First-principles data

We ran HSE on silicon replacing aluminum in Ag2AlBSe4 (I-4) and found that its transition level (+/−) above Ev is 1.83 eV and its transition level (+/−) below Ec is 0.54 eV.

We ran HSE on sulfur replacing oxygen in rutile germanium oxide and found that its double donor level (2+/+) above Ev is 0.92 eV, its double donor level (2+/+) below Ec is 2.84 eV, its donor level (+/0) above Ev is 1.29 eV and its donor level (+/0) below Ec is 2.46 eV.

When arsenic replacing sulfur in P2S7 (P2_1/c) (Wyckoff 4e, x = 0.4, y = 0.74, z = 0.66) is calculated with DD-RSH-CAM, the donor level (+/0) above Ev is 1.20 eV, the donor level (+/0) below Ec is 2.50 eV, the acceptor level (0/−) above Ev is 2.44 eV and the acceptor level (0/−) below Ec is 1.26 eV.

We ran r²SCAN on S on Zr's site in amorphous ZrO2 (mean over sites) (remark: the same calculation in HSE06 failed its lab check; a learned potential made the glass) and found that its double donor level (2+/+) above Ev is 2.98 eV, its donor level (+/0) above Ev is 0.53 eV, its acceptor level (0/−) above Ev is 3.05 eV and its transition level (2+/0) above Ev is 1.75 eV.

We ran r2SCAN+rVV10 with HSE06 band edges on a selenium self-interstitial in BaHgSe2 (Pmc2_1) (remark: further charges may be stable) and found that its double donor level (2+/+) above Ev is 0.37 eV, its double donor level (2+/+) below Ec is 1.19 eV, its donor level (+/0) above Ev is 0.43 eV, its donor level (+/0) below Ec is 1.14 eV, its transition level (0/2−) above Ev is 1.50 eV and its transition level (0/2−) below Ec is 0.06 eV.

We ran HSE on Bi on Se's site in Bi2Se3 (C2/m) (site 4i at 0.43 0 0.14) and found that its donor level (+/0) above Ev is 0.84 eV and its donor level (+/0) below Ec is 0.00 eV.

We ran DD-RSH-CAM on phosphorus replacing sulfur in Se2S (C2) and found that its acceptor level (0/−) above Ev is 1.19 eV and its acceptor level (0/−) below Ec is 1.07 eV.

When Pm on Na's site in Na2BeSiO4 (P21/c) (site 4e at 0.0 0.21 0.11) is calculated with HSE (remark: further charges may be stable; 4f levels left out), the double donor level (2+/+) above Ev is 5.40 eV, the double donor level (2+/+) below Ec is 1.13 eV, the donor level (+/0) above Ev is 6.35 eV and the donor level (+/0) below Ec is 0.18 eV.

We ran HSE on a lutetium self-interstitial in lutetium aluminum garnet (Lu3Al5O12) (remark: further charges may be stable) and found that its triple donor level (3+/2+) above Ev is 5.02 eV, its triple donor level (3+/2+) below Ec is 1.62 eV, its double donor level (2+/+) above Ev is 6.05 eV and its double donor level (2+/+) below Ec is 0.59 eV.

When a missing zinc atom in Zn2SeS (P3m1) (Wyckoff position 1a (0, 0, 0)) is calculated with r2SCAN with HSE06 band edges, the double acceptor level (−/2−) above Ev is 0.89 eV and the double acceptor level (−/2−) below Ec is 1.77 eV.

When chlorine replacing oxygen in strontium yttrium oxide (SrY2O4) (Cmcm) (4c lattice site at (0, 0.45, 0.25) in reduced coordinates) is calculated with HSE, the donor level (+/0) above Ev is 4.67 eV and the donor level (+/0) below Ec is 0.03 eV.

We ran r2SCAN+rVV10 with HSE06 band edges on a missing molybdenum atom in 3R-molybdenum diselenide (R3m) and found that its triple acceptor level (2−/3−) above Ev is 1.23 eV and its triple acceptor level (2−/3−) below Ec is 0.18 eV.